crystal & space group & system & theory & remark & result & lab value \\
\hline
orthorhombic Cu$_{2}$MgSiSe$_{2}$S$_{2}$ & Fmm2 & Li atom occupying a Mg lattice site, in the growth regime where the defect forms most readily & r2SCAN with HSE06 band edges & - & defect formation enthalpy with the Fermi energy at midgap -0.42 eV & - \\
tetragonal FePt$_{12}$Al$_{3}$ & P4/mmm & - & r2SCAN & - & slope of ln(magnetic moment) vs. ln(volume) 0.25; bulk modulus B 248 GPa & - \\
orthorhombic HfO$_{2}$ & Pca2$_{1}$ & Sr atom occupying a Hf lattice site neighboring an Al atom occupying a Hf lattice site & HSE06 & - & M$_{tot}$ (q = -3) 0 Bohr magnetons & - \\
monoclinic CuBSe$_{2}$ & C2/m & - & r2SCAN with spin–orbit coupling & The undoped crystal's own electrons and holes change the coefficient by 10 μV/K or more up to 10²¹ per cm³ at 300 K, up to 10²¹ at 600 K and up to 10²¹ at 900 K, and the second set's often at heavier doping and lower temperature too. Those values hang on the overlap, and on giving electrons and holes the same relaxation time. r2SCAN can close a real gap & Seebeck coefficient α at 300 K without doping 12 μV K⁻¹; Seebeck coefficient α at 600 K without doping 15 μV K⁻¹; Seebeck coefficient α at 900 K without doping 13 μV K⁻¹ & - \\
monoclinic NH$_{4}$BAsO$_{4}$F & Cc & - & r2SCAN+rVV10 & without LO-TO splitting & highest-frequency Γ mode without LO–TO splitting 3497 cm^-1 & - \\
wurtzite GaAs & P6$_{3}$mc & +3% biaxial (11$\bar{2}$0) strain at constant perpendicular cell length & HSE06 & - & calculated band gap E$_{g}$ 0.64 eV & unstrained GaAs (F-43m): band gap 1.42 eV (300 K) \\
triclinic AuTeCl$_{8}$ & P$\bar{1}$ & - & r2SCAN+rVV10 & - & average Au Bader charge 0.83 e; average Te Bader charge 1.87 e; average Cl Bader charge -0.34 e & - \\
monoclinic NbRh(010) slab & P2$_{1}$/m & 9.1 Å thin film & MACE-MPA-0 (machine-learned potential) & - & surface energy σ 2.03 J/m2 & - \\
orthorhombic CsSmGeSe$_{4}$ & P2$_{1}$2$_{1}$2$_{1}$ & - & r2SCAN+rVV10 & - & absolute value of eQV_zz/h at the germanium nucleus 10.5 MHz; highest-frequency Ge NQR line 1.65 MHz & - \\
orthorhombic BaSrMgAs$_{2}$ & Cmc2$_{1}$ & n-type carriers & HSE06 with spin–orbit coupling & - & Seebeck coefficient α for a doping density of 1e+18/cm³ at 900 K -544 μV K⁻¹; Seebeck coefficient α for a doping density of 1e+19/cm³ at 900 K -348 μV K⁻¹; Seebeck coefficient α for a doping density of 1e+20/cm³ at 900 K -170 μV K⁻¹; Seebeck coefficient α for a doping density of 1e+21/cm³ at 900 K -82 μV K⁻¹ & - \\
monoclinic Rb$_{2}$Ac$_{2}$ZrS$_{6}$ & C2/m & - & r2SCAN+rVV10 & - & Zr-site V$_{zz}$ -1.77 ×10²¹ V/m²; electric field gradient asymmetry η at the zirconium nucleus 0.05; absolute value of eQV_zz/h at the zirconium nucleus 7.54 MHz; highest-frequency Zr NQR line 2.26 MHz & - \\
trigonal YAgZnF$_{6}$ & P$\bar{3}$1c & p-type transport & HSE06 with spin–orbit coupling & The holes are so heavy that they may hop rather than move in bands, which the calculation assumes & Seebeck coefficient α for a doping density of 1e+18/cm³ at 600 K 849 μV K⁻¹; Seebeck coefficient α for a doping density of 1e+19/cm³ at 600 K 650 μV K⁻¹; Seebeck coefficient α for a doping density of 1e+20/cm³ at 600 K 452 μV K⁻¹; Seebeck coefficient α for a doping density of 1e+21/cm³ at 600 K 252 μV K⁻¹ & - \\